Calculated properties

compound	space group	method	electron density of states mass [m_e]	effective density of conduction states at 300 K [per cm³]	distance to the next conduction band [eV]	hole mass [m_e]	hole density of states mass [m_e]	effective density of valence states at 300 K [per cm³]
C16H15AgClN3	P-1	r²SCAN+rVV10	7.8	5.5e+20	0.00	28	8.4	6.1e+20